Simulation summary

r2SCAN gives Ti3Rh5(0 4 1) surface (space group Pbam) an adsorption energy of whole H2O in r2SCAN of -1.01 eV.
r2SCAN gives the (111) surface of Ta3Al3C (space group Fd-3m) an adsorption energy of whole H2O in r2SCAN of -0.82 eV.
r2SCAN predicts that Mn2Ir(1 3 1) surface (space group Cmcm) has an adsorption energy of whole H2O in r2SCAN of -0.55 eV.